Computed values

r2SCAN gives Ag3SbS4 (Pmn21) (remark: without LO-TO splitting) a highest Γ-point phonon frequency of 353 cm-1.

r²SCAN+rVV10 shifted to the HSE06 gap gives RbLiScBr5 (C2/c) a principal index of refraction at λ = 589 nm with vibration direction 7° from c of 1.84, a refractive index nearly perpendicular to (100) at a wavelength of 589 nm of 1.85 and a refractive index n along [010] at λ = 589 nm of 1.86.

r2SCAN gives BaMg(SeO4)2 (R-3) a Pugh's ratio B/G of 1.59, a longitudinal acoustic velocity of 4.59 km s⁻¹, a transverse sound velocity of 2.68 km s⁻¹, an average speed of sound of 2.98 km s⁻¹, a Debye temp. of 370 K and an amorphous limit of the lattice thermal conductivity of 0.96 W/(m·K).

r²SCAN+rVV10 predicts that C6H3ONCl4 (P-1) has a hole mass 3° off the a-axis of 2.1 m₀ and a mh at 3° to the (001) plane normal of 11 m₀.

r²SCAN+rVV10 predicts that tetragonal LaBiOS2 has a convex hull distance ΔE_hull of 0.0 meV atom⁻¹, a cohesive energy of 5.14 eV per atom, a mass per unit volume of 6.26 g/cm³ and a formation enthalpy with spin-orbit coupling of -1.926 eV per atom.

strained cells' stresses (r²SCAN+rVV10) predicts that HfSnS3 (Pnma) has a longitudinal elastic constant cl (input to AMSET) of 61 GPa.

r²SCAN+rVV10 predicts that Dy3Ni6Ga2 (Im-3m) has a shear modulus G of 60 GPa and an elastic modulus of 154 GPa.

r²SCAN+rVV10 predicts that La4Sb2N (I4/mmm) has a La 5d partial density of states at the Fermi level per eV per La atom of 0.86, a La 4f partial density of states at the Fermi level per eV per La atom of 0.098, a Sb 5s partial density of states at the Fermi level per eV per Sb atom of 0.005, a Sb 5p partial density of states at the Fermi level per eV per Sb atom of 0.094 and a N 2p partial density of states at the Fermi level per eV per N atom of 0.068.

r²SCAN+rVV10 gives MgZn2As2 (P-3m1) a bulk modulus K of 72 GPa.

a dielectric-dependent hybrid with spin–orbit coupling predicts that PbTiO3/AgNbO3 on AgNbO3(001) (remark: this method failed a lab check: barrier for electrons) has a conduction-band edge of the second layer above that of the first layer of -0.454 eV.

r2SCAN gives ScPt5Sb (P4/mmm) an absorption cross section per unit volume of a small sphere in water from 400 to 700 nm of 9.6 μm²/μm³ and an absorption cross section per unit volume of a small sphere in water from 700 to 1350 nm of 2.2 μm²/μm³.

r²SCAN with HSE06 band edges predicts that Zr on the Bi site in AgBi4F13 (I-4) (at the defect's most favorable μ limit) has a formation energy at the VBM for charge state 0 of 2.69 eV and a formation energy at the VBM for charge state -1 of 6.93 eV.

r²SCAN+rVV10 predicts that BaGa2Te2S2 (Cccm) (at 300 K) has a phonon frequency at which cumulative κ_lat reaches 50% of the total of 37 cm-1 and a phonon frequency at which cumulative κ_lat reaches 90% of the total of 124 cm-1.

r2SCAN predicts that Ti3RhPdIn3 (P-6) has a Ti 3d orbital occupancy per atom of 2.8, a band center ε_3d − EF of occupied Ti states of -2.00 eV, a Rh 4d orbital occupancy per atom of 8.3, a band center ε_4d − EF of occupied Rh states of -3.51 eV, a Pd 4d orbital occupancy per atom of 9.2 and a band center ε_4d − EF of occupied Pd states of -3.83 eV.

r²SCAN+rVV10 predicts that YbZn2Sb2 (P-3m1) has an unscreened plasma frequency of 1.85 eV, a Fermi velocity vF (rms) of 3.93 ×10⁵ m/s, an electrical resistivity times electron MFP of 66.2 ×10⁻¹⁶ Ω m², a minimum plasma frequency of 1.20 eV, a highest plasma frequency ωp in any direction of 2.10 eV and a ρλ product along the best axis of 55.9 ×10⁻¹⁶ Ω m².

r2SCAN predicts that the (110) face of Ba2Sc2O5 (Pbam) (O termination above BaSc) has a surface energy of 0.83 J m⁻².